Computed values

## rhombohedral Be3MgSeTe3 in R3m, No. 160, -2.4% uniaxial strain along [0001]
PET-OMat-S (machine-learned potential) results
lowest ω_opt(Γ) (< 0 if imaginary): 35.32 1/cm

## hexagonal Sc2TeS in P63/mmc, No. 194
HSE results
lowest ω_opt(Γ) (< 0 if imaginary): 83.32 1/cm

## trigonal MgMn2P2 in P-3m1, No. 164
PET-OMat-S (machine-learned potential) results
lowest ω_opt(Γ) (< 0 if imaginary): 149.9 1/cm

## tetragonal TiCuAl5 in P4/mmm, No. 123
HSE results
lowest ω_opt(Γ) (< 0 if imaginary): 147.6 1/cm

## tetragonal Hg3Zn2Te5 in I-4m2, No. 119, +2.4% uniaxial strain along [001]
Stillinger-Weber (force field) results
lowest ω_opt(Γ) (< 0 if imaginary): 30.82 1/cm

## TiCuAl6 in P4/mmm
PET-OMAD-S (machine-learned potential) results
lowest ω_opt(Γ) (< 0 if imaginary): -92.91 1/cm

## tetragonal CaPdAlSi2 in I-4m2, No. 119, +1.2% biaxial strain in the (100) plane
GGA-PBEsol results
lowest ω_opt(Γ) (< 0 if imaginary): 91.37 1/cm

## tetragonal Ti2Co3NiAl6 in I4mm, No. 107, at 3 GPa
r²SCAN results
lowest ω_opt(Γ) (< 0 if imaginary): 160.4 1/cm

## tetragonal Ni2AgAl4 in I4mm, No. 107
PET-OMat-S (machine-learned potential) results
lowest ω_opt(Γ) (< 0 if imaginary): 104.0 1/cm

## delta′-niobium(III) nitride in P63/mmc, No. 194, +1% biaxial strain in the (11-20) plane
PET-OMat-S (machine-learned potential) results
lowest ω_opt(Γ) (< 0 if imaginary): 177.2 1/cm

## trigonal ScAg2InO4 in P-3m1, No. 164
PET-OMAD-S+D3(BJ) (machine-learned potential) results
lowest ω_opt(Γ) (< 0 if imaginary): 14.25 1/cm
mean κ_lat (T = 300 K): 12.16 W/(m K)
300 K lattice thermal conductivity (LTC) transverse to the c axis: 12.89 W/(m K)
c-axis component of the lattice thermal conductivity tensor at 300 K: 10.70 W/(m K)
mean κ_lat of the monoisotopic crystal at T = 300 K: 12.20 W/(m K)

## cubic magnesium dioxide in Pa-3, No. 205, -3% biaxial strain in the (001) plane
GGA-PBEsol results
lowest ω_opt(Γ) (< 0 if imaginary): 205.9 1/cm